Calculated properties

Formula, Space group, Functional, Result
tetragonal Sn3AsSe2, I4/mmm, r2SCAN+rVV10, unit cell volume 307.7 Å³; number of formula units Z 2
Mg4PdPt2, R-3m, MACE-MPA-0 (machine-learned potential), unit-cell volume (hexagonal axes) 376.2 Å³; number of formula units Z 3
monoclinic Rb4NaVWO4F8, P21/m, r2SCAN+rVV10, volume of the conventional unit cell 581.4 Å³; number of formula units Z 2; volume per atom 15.30 Å³
orthorhombic YPdGa2, Cmcm, r²SCAN, unit cell volume 293.3 Å³; number of formula units Z 4; volume per atom 18.33 Å³
CSi7, P-43m, LDA, unit-cell volume (8 atoms) 134.0 Å³
B1 CaTe, -, HSE06, cell volume V 259.4 Å³; number of formula units Z 4
tetragonal LaPd4Sn2, I4/mcm, r²SCAN, unit-cell volume (Z = 4) 560.2 Å³
Ni, -, MEAM (force field), volume of the conventional unit cell 43.66 Å³; number of atoms in the cell 4
hexagonal Sc5Ge3, P63/mcm, MS2, unit-cell volume (Z = 2) 317.9 Å³; volume per atom 19.87 Å³
rock-salt InP, Fm-3m, HSE06, conventional cell volume (Z = 4) 164.8 Å³; volume per atom 20.60 Å³
tetragonal AgAl6Sn, P4/mmm, r²SCAN, unit cell volume (Z = 1) 139.8 Å³; volume per atom 17.47 Å³
Y4NpP5, Immm, r²SCAN, unit cell volume (20 atoms) 462.2 Å³; volume per atom 23.11 Å³
cubic Ni3MnO4, Pm-3m, r2SCAN+U, volume of the unit cell 76.88 Å³; number of formula units Z 1; volume per atom 9.610 Å³
PaFe, Cmcm, r²SCAN, unit cell volume (8 atoms) 142.8 Å³; volume per atom 17.85 Å³
monoclinic Hf3PdGe3, C2/m, r²SCAN, volume of the conventional unit cell (Z = 4) 496.2 Å³
monoclinic Tl2CrTiCl6, C2/m, r²SCAN, volume of the unit cell 519.6 Å³; number of atoms in the cell 20
rhombohedral TiMoN2, R-3m, MACE-MPA-0 (machine-learned potential), "volume of the unit cell (hexagonal axes, 12 atoms) 118.9 Å³"
B2 CoGa, Pm-3m, PET-OMat-S (machine-learned potential), unit cell volume 23.96 Å³; number of atoms in the cell 2
triclinic NbTe3Br6, P1, r2SCAN+rVV10, volume of the conventional unit cell (Z = 2) 676.8 Å³; volume per atom 33.84 Å³
monoclinic Pb4(BO3)2(SO4), P21/c, BEEF-vdW, cell volume V (68 atoms) 1077 Å³
Fe2SiO4, I-42d, r²SCAN, cell volume (Z = 4) 327.9 Å³
HfIrAl2, Cmcm, r²SCAN, unit-cell volume 268.3 Å³; number of atoms in the cell 16
tetragonal InGa4P5, I-4, GFN1-xTB (tight binding), volume of the conventional unit cell 459.0 Å³; number of atoms in the cell 20
cubic Au2TiAl, Fm-3m, r²SCAN, unit cell volume (16 atoms) 263.5 Å³
LaGdCl6, R3, r²SCAN, "unit cell volume (hexagonal axes, Z = 3) 850.8 Å³; volume per atom 35.45 Å³"
tetragonal MgIn8, I4/mmm, LDA, volume of the conventional unit cell (Z = 2) 430.0 Å³; volume per atom 23.89 Å³
MgHf2S4, C2/m, r²SCAN, volume of the conventional unit cell 275.7 Å³; number of atoms in the cell 14
monoclinic RuPd3Si4, Pm, r²SCAN, unit cell volume 114.7 Å³; number of formula units Z 1; volume per atom 14.34 Å³
CdHg6SeTeS5, Cm, HSE06, unit-cell volume 772.1 Å³; number of formula units Z 2; volume per atom 27.57 Å³
monoclinic KH2PO3S, Cm, GGA-PBE, unit-cell volume (16 atoms) 243.4 Å³
monoclinic Ru2Pt2GeSi3, Pm, GGA-PBE, unit cell volume 118.0 Å³; number of formula units Z 1; volume per atom 14.76 Å³
BaNi2TiO6, Cmc21, r2SCAN+U, volume of the unit cell (40 atoms) 495.6 Å³; volume per atom 12.39 Å³